DFT results

When thortveitite-type In2Si2O7 is calculated with PBEsol, harmonic, the ratio of upper to lower edge frequency of the lowest phonon band gap (PBEsol, 1 if no gap) is 1.02, the zero-point vibrational energy calculated with PBEsol is 82.1 meV atom⁻¹ and the vibrational entropy at 298 K (PBEsol) is 191 J/(mol K).

We ran PBEsol, harmonic on tetragonal TlInTe2 (space group I4/mcm) (element: Tl) and found that its ratio of upper to lower edge frequency of the lowest phonon band gap (PBEsol, 1 if no gap) is 1.18, its zero-point vibrational energy calculated with PBEsol is 14.9 meV atom⁻¹, its vibrational entropy at 298 K (PBEsol) is 215.2 J/(mol K), its Tl-projected mean phonon frequency from PBEsol is 37 1/cm, its average force constant of the Tl atoms from DFT-PBEsol is 19 N/m and its DFT-PBEsol per-axis ⟨u²⟩^(1/2) of Tl at T = 0 K is 0.0505 Å.

We ran PBEsol, harmonic on Cr2CeB6 (space group Immm) and found that its ratio of upper to lower edge frequency of the lowest phonon band gap (PBEsol, 1 if no gap) is 1.04, its zero-point vibrational energy calculated with PBEsol is 93.8 meV atom⁻¹ and its vibrational entropy at 298 K (PBEsol) is 108.9 J/(mol K).

We ran PBEsol, harmonic on Be2Li2O3 (space group C2/m) and found that its ratio of upper to lower edge frequency of the lowest phonon band gap (PBEsol, 1 if no gap) is 1, its zero-point vibrational energy calculated with PBEsol is 95.0 meV atom⁻¹, its vibrational entropy at 298 K (PBEsol) is 77.7 J/(mol K) and its vibrational heat capacity at 298 K from PBEsol harmonic phonon calculations is 108.5 J/(mol K).

When HF (space group Cmc2_1) is calculated with PBEsol, harmonic, the ratio of upper to lower edge frequency of the lowest phonon band gap (PBEsol, 1 if no gap) is 2.21, the zero-point vibrational energy calculated with PBEsol is 158.7 meV atom⁻¹, the vibrational entropy at 298 K (PBEsol) is 42.8 J/(mol K) and the vibrational heat capacity at 298 K from PBEsol harmonic phonon calculations is 25.4 J/(mol K).

When CrV4CN4 (space group Amm2) is calculated with PBEsol, harmonic, the ratio of upper to lower edge frequency of the lowest phonon band gap (PBEsol, 1 if no gap) is 1, the zero-point vibrational energy calculated with PBEsol is 90.2 meV atom⁻¹, the vibrational entropy at 298 K (PBEsol) is 103 J/(mol K) and the vibrational heat capacity at 298 K from PBEsol harmonic phonon calculations is 161 J/(mol K).

We ran PBEsol, harmonic on NiLiO2 (space group I4_1/amd) and found that its ratio of upper to lower edge frequency of the lowest phonon band gap (PBEsol, 1 if no gap) is 1.03, its zero-point vibrational energy calculated with PBEsol is 69.0 meV atom⁻¹, its vibrational entropy at 298 K (PBEsol) is 63.2 J/(mol K) and its vibrational heat capacity at 298 K from PBEsol harmonic phonon calculations is 76.0 J/(mol K).

When AlGaCa2Si2 (space group Imm2) is calculated with PBEsol, harmonic, the ratio of upper to lower edge frequency of the lowest phonon band gap (PBEsol, 1 if no gap) is 1.1, the zero-point vibrational energy calculated with PBEsol is 37.6 meV atom⁻¹ and the vibrational entropy at 298 K (PBEsol) is 183.6 J/(mol K).

We ran PBEsol, harmonic on HfZrH (space group Cmme) (element: H) and found that its ratio of upper to lower edge frequency of the lowest phonon band gap (PBEsol, 1 if no gap) is 5.33, its zero-point vibrational energy calculated with PBEsol is 98.5 meV atom⁻¹, its vibrational entropy at 298 K (PBEsol) is 84.3 J/(mol K), its vibrational heat capacity at 298 K from PBEsol harmonic phonon calculations is 50.1 J/(mol K), its H-projected mean phonon frequency from PBEsol is 1354 1/cm and its DFT-PBEsol per-axis ⟨u²⟩^(1/2) of H at T = 298 K is 0.129 Å.

When Fe4HfP2 (space group P4_2/mnm) is calculated with PBEsol, harmonic, the ratio of upper to lower edge frequency of the lowest phonon band gap (PBEsol, 1 if no gap) is 1.12, the zero-point vibrational energy calculated with PBEsol is 49.1 meV atom⁻¹ and the vibrational entropy at 298 K (PBEsol) is 163.8 J/(mol K).

When SnHgK2Te4 (space group I-42m) is calculated with PBEsol, harmonic, the ratio of upper to lower edge frequency of the lowest phonon band gap (PBEsol, 1 if no gap) is 1.27, the zero-point vibrational energy calculated with PBEsol is 16.7 meV atom⁻¹ and the vibrational entropy at 298 K (PBEsol) is 399.2 J/(mol K).

We ran PBEsol, harmonic on GaZnLi (space group P-6m2) and found that its ratio of upper to lower edge frequency of the lowest phonon band gap (PBEsol, 1 if no gap) is 1.12, its zero-point vibrational energy calculated with PBEsol is 33.8 meV atom⁻¹ and its vibrational entropy at 298 K (PBEsol) is 101.1 J/(mol K).

When InScRbSe3 (space group C2/m) is calculated with PBEsol, harmonic, the ratio of upper to lower edge frequency of the lowest phonon band gap (PBEsol, 1 if no gap) is 1, the zero-point vibrational energy calculated with PBEsol is 23.6 meV atom⁻¹, the vibrational entropy at 298 K (PBEsol) is 249.0 J/(mol K) and the vibrational heat capacity at 298 K from PBEsol harmonic phonon calculations is 144.0 J/(mol K).

We ran PBEsol, harmonic on AlPt2Li (space group I4/mmm) and found that its ratio of upper to lower edge frequency of the lowest phonon band gap (PBEsol, 1 if no gap) is 1.82, its zero-point vibrational energy calculated with PBEsol is 45.1 meV atom⁻¹, its vibrational entropy at 298 K (PBEsol) is 113.2 J/(mol K) and its vibrational heat capacity at 298 K from PBEsol harmonic phonon calculations is 86.8 J/(mol K).

When YPtSb (space group P63mc) (element: Sb) is calculated with PBEsol, harmonic, the ratio of upper to lower edge frequency of the lowest phonon band gap (PBEsol, 1 if no gap) is 1, the zero-point vibrational energy calculated with PBEsol is 23.0 meV atom⁻¹, the vibrational entropy at 298 K (PBEsol) is 121.8 J/(mol K), the Sb-projected mean phonon frequency from PBEsol is 139 1/cm, the average force constant of the Sb atoms from DFT-PBEsol is 152 N/m and the DFT-PBEsol per-axis ⟨u²⟩^(1/2) of Sb at T = 0 K is 0.034 Å.

When AlGaK (space group P4/nmm) is calculated with PBEsol, harmonic, the ratio of upper to lower edge frequency of the lowest phonon band gap (PBEsol, 1 if no gap) is 1.11, the zero-point vibrational energy calculated with PBEsol is 25.7 meV atom⁻¹ and the vibrational entropy at 298 K (PBEsol) is 116.4 J/(mol K).

When α-MoGe2 (element: Ge) is calculated with PBEsol, harmonic, the ratio of upper to lower edge frequency of the lowest phonon band gap (PBEsol, 1 if no gap) is 1, the zero-point vibrational energy calculated with PBEsol is 37.6 meV atom⁻¹, the vibrational entropy at 298 K (PBEsol) is 83.4 J/(mol K), the Ge-projected mean phonon frequency from PBEsol is 195 1/cm, the average force constant of the Ge atoms from DFT-PBEsol is 177 N/m and the DFT-PBEsol per-axis ⟨u²⟩^(1/2) of Ge at T = 0 K is 0.0364 Å.

We ran PBEsol, harmonic on CsNaS (space group P4/nmm) (element: Na) and found that its ratio of upper to lower edge frequency of the lowest phonon band gap (PBEsol, 1 if no gap) is 1.14, its zero-point vibrational energy calculated with PBEsol is 23.5 meV atom⁻¹, its vibrational entropy at 298 K (PBEsol) is 125.4 J/(mol K), its Na-projected mean phonon frequency from PBEsol is 168 1/cm, its average force constant of the Na atoms from DFT-PBEsol is 41 N/m and its DFT-PBEsol per-axis ⟨u²⟩^(1/2) of Na at T = 0 K is 0.0703 Å.

We ran PBEsol, harmonic on Ta2N3 (space group P-4m2) (element: N, at: M) and found that its ratio of upper to lower edge frequency of the lowest phonon band gap (PBEsol, 1 if no gap) is 1.58, its zero-point vibrational energy calculated with PBEsol is 77.7 meV atom⁻¹, its vibrational entropy at 298 K (PBEsol) is 83.0 J/(mol K), its vibrational heat capacity at 298 K from PBEsol harmonic phonon calculations is 87.5 J/(mol K), its lowest phonon frequency at the M point (PBEsol, negative values denote imaginary modes) is 147 1/cm and its N-projected mean phonon frequency from PBEsol is 578 1/cm.